{"formula": "Y3RhCu3", "sg": "C2/m", "xc": "r2SCAN", "formation energy relative to the convex hull [meV per atom]": 62, "E_coh [eV/atom]": 4.59, "DOS(E_F) [per eV per atom]": 0.61, "unrenormalized Sommerfeld coefficient γ_0 [mJ/(mol K²)]": 10.08, "density ρ [g cm⁻³]": 6.58}
{"formula": "Ni2RhCu", "sg": "Pmmm", "xc": "r2SCAN", "formation energy relative to the convex hull [meV per atom]": 49, "E_coh [eV/atom]": 4.61, "DOS(E_F) [per eV per atom]": 0.99, "unrenormalized Sommerfeld coefficient γ_0 [mJ/(mol K²)]": 9.32, "density ρ [g cm⁻³]": 10.05}